Simulation summary

- MgF2 [Pbcn], Tm on Mg's site, in the growth that favours it most: r²SCAN with HSE06 band edges (remark: further charges may be stable) formation energy with Fermi level in mid gap -1.45 eV
- SrGe2Br6 [C2/m]: DFT (LDA) (remark: doubtful: it includes the strain energy of another functional's geometry) energy of formation -1.4 eV per atom
- orthorhombic AgGaS₂, F atom occupying a S lattice site, Wyckoff 4a (0.1, 0.14, 0.61), at the chemical potential limit that most favors the defect: r²SCAN with HSE06 band edges formation energy with Fermi level at valence band top (charge +1) -0.10 eV, formation energy with Fermi level at valence band top (charge -1) 3.63 eV
- monoclinic AgAlP₂O₇ [No. 14]: DFT-r2SCAN electron mass (at 8° from a) 0.49 m_e, electron mass (along b) 0.59 m_e, electron mass (at 8° from the normal to the ab plane) 0.63 m_e